Simulation summary

When cubic LaZn(111) on orthorhombic AlGaN2(010) [wurtzite (10-10)] is calculated with r²SCAN+rVV10, the shortest distance across is 2.29 Å and the interface dipole is -1.04 eV.
We ran r²SCAN with HSE06 band edges on Mg on Cu's site in SrCuInS3 (space group P21/m) (in the growth that favours it most) (remark: further charges may be stable) and found that its formation energy with Fermi level at valence band top (charge +1) is 0.03 eV and its formation energy with Fermi level at valence band top (charge -1) is 3.38 eV.
We ran r²SCAN with HSE06 band edges on terbium on the holmium site in monoclinic Ho3S6Tb (space group No. 11) (2e position (0.68, 0.25, 0.0), grown under conditions most conducive to this defect) and found that its formation energy with Fermi level in mid gap is -0.05 eV.
When monoclinic CaCoN2Sr (space group No. 12) (temp. 300 K) is calculated with r²SCAN, the lattice thermal conductivity within one 100 nm grain (a) is 3.4 W/(m K), the lattice thermal conductivity within one 100 nm grain (b) is 4.6 W/(m K) and the lattice thermal conductivity within one 100 nm grain (c) is 4.0 W/(m K).
We ran r²SCAN+U on triclinic Ag2AuCl8Mn (space group No. 2) and found that its field gradient Vzz (Ag) is 1.32 ×10²¹ V/m² and its field gradient's asymmetry (Mn) is 0.53.
We ran r²SCAN+rVV10 shifted to the HSE06 gap on K2Np2VS6 (space group C2/m) and found that its refractive index at long wavelengths is 2.46, its electronic permittivity is 6.03, its refractive index at 589 nm is 2.93, its birefringence at long wavelengths is 0.501, its birefringence at 589 nm is 1.084 and its onset of direct absorption at 1 per μm is 1.54 eV.
We ran MACE-MPA-0 (machine-learned potential) on rhombohedral Co3FeNi3 (space group No. 160) and found that its bulk modulus is 192 GPa.
When Ag2NiSnF8 (space group P2/m) is calculated with HSE, the sizes of the largest moments within atomic spheres (Ni) is 1.73 μB.
When substitutional yttrium on the cadmium site in orthorhombic BeCd2O3 (space group No. 36) (defect formation energy minimized over growth conditions) is calculated with r²SCAN with HSE06 band edges (remark: further charges may be stable), the formation energy with Fermi level at valence band top (charge +1) is -1.93 eV and the formation energy with Fermi level at valence band top (charge 0) is 0.19 eV.
When trigonal C3MoNb2 (space group No. 164) is calculated with r²SCAN, the mean surface energy of the equilibrium shape is 1.35 J/m², the share of the equilibrium shape on its main form of face is 100 %, the flatness of the equilibrium shape is 1, the elongation of the equilibrium shape is 1, the sphericity of the equilibrium shape is 0.81 and the formation energy of a 5 nm particle is -0.232 eV per atom.
When B on Ga's site next to a vacancy of Ga in wurtzite GaN (space group P63mc) is calculated with HSE (remark: B_Ga–v_Ga can rearrange into a lower defect), the net spin moment (charge -1) is 2 μB, the net spin moment (charge -2) is 1 μB and the net spin moment (charge -3) is 0 μB.
When a cubic SrF2(111)/SiO2(001) (I-42d) heterostructure is calculated with r²SCAN+rVV10 with HSE06 band edges, the valence offset (film less substrate) is -0.228 eV and the conduction offset (film less substrate) is 1.02 eV.
When rhombohedral Hf3Se8Zr (space group No. 166) is calculated with r²SCAN+rVV10, the calculated least direct gap is 0.62 eV and the calculated band gap with spin-orbit coupling is 0.45 eV.
When Nd2Co5B2 (space group Cmcm) is calculated with r²SCAN, the volume is 12.9 Å³/atom.
When anhydrous carnotite (KO6UV) is calculated with r²SCAN, the field gradient Vzz (V) is -1.26 ×10²¹ V/m², the field gradient's asymmetry (V) is 0.57, the quadrupole coupling size (V) is 1.59 MHz and the highest NQR line (V) is 0.329 MHz.
We ran r²SCAN shifted to the HSE06 gap on trigonal F6HfKTl (space group No. 163) and found that its onset of direct absorption at 1 per μm is 6.06 eV, its calculated onset above band gap is 0.02 eV, its onset of direct absorption at 10 per μm is 6.58 eV, its direct absorption at 589 nm is 0.00 per μm and its efficiency of an ideal solar cell 0.5 μm thick by direct absorption is 0.0 %.